Simulation summary

NiZnGa in I4/mmm was studied in r²SCAN+rVV10, where its total magnetic moment per atom equals 0.00 μB per atom. a film of La(0001) (P6₃/mmc) on AlGaN₂(010) (Pmc2₁) [wurtzite (10-10)] was studied in r²SCAN+rVV10 (remark: this method failed a lab check: work of separation), where its work of separation W_sep equals 2.59 J/m2.